Computed values

r²SCAN gives Li4Tl3Pb (space group I4/mmm) a nearest-neighbour Li–Tl distance of 3.00 Å and a nearest-neighbour Li–Pb distance of 3.02 Å.

r²SCAN gives ScMg3Zr3 (space group P63/m) a nearest-neighbour Mg–Zr distance of 3.12 Å and a nearest-neighbour Sc–Zr distance of 3.12 Å.